* ordered Mg<sub>0.25</sub>Hg<sub>0.75</sub>Se<sub>0.5</sub>Te<sub>0.5</sub> (Cmm2): PET-OMAD-S (machine-learned potential) unit cell volume 496.3 Å³, number of atoms in the cell 16
* Ca<sub>2</sub>CoO<sub>6</sub>Sn (P2<sub>1</sub>/c): GGA-PBE volume of the conventional unit cell (Z = 2) 231.2 Å³
* Ge<sub>2</sub>MoN<sub>4</sub> (R3m): r²SCAN conventional cell volume (hexagonal axes) 243.6 Å³, number of formula units Z 3
* B2 AlPd: GGA-PBE volume of the conventional unit cell 29.15 Å³, number of atoms in the cell 2
* GaMg (Pm-3m): HISS cell volume V (Z = 1) 38.10 Å³
* AgInTe<sub>2</sub> (R3m): GGA-PBE volume of the conventional unit cell (hexagonal axes) 422.8 Å³, number of formula units Z 3, volume per atom 35.23 Å³
* Rb2K2AuBr2Cl (P2/m): vdW-DF3-opt2 volume of the conventional unit cell 294.9 Å³, number of formula units Z 1
* Ge (P43212): GGA-PBEsol unit cell volume 246.1 Å³, number of atoms in the cell 12, volume per atom 20.51 Å³
* Cd12Ge17B8O58 (P-4): revTPSS cell volume V (Z = 1) 1073 Å³
* FeRu (Cmmm): LDA conventional cell volume 48.91 Å³, number of formula units Z 2
* Fe<sub>5</sub>Ir<sub>3</sub> (Cmmm): OFR2 volume of the conventional unit cell 202.2 Å³, number of atoms in the cell 16
* AsCuF<sub>7</sub>Sr (P2<sub>1</sub>/c): r²SCAN+rVV10 cell volume V (80 atoms) 1186 Å³
* ScB4P5 (R3m): GGA-PBEsol conventional cell volume (hexagonal axes, Z = 3) 396.7 Å³
* NiRu<sub>2</sub>Si<sub>2</sub>Sn (P4/mmm): rMS-RPBEl unit cell volume 80.76 Å³, number of atoms in the cell 6
* BaSc2ZrO6 (R32): rigid-ion Morse (force field) cell volume V (hexagonal axes) 395.5 Å³, number of formula units Z 3
* C5Cl8F4N2O (C2/c): rVV10 unit cell volume (80 atoms) 1362 Å³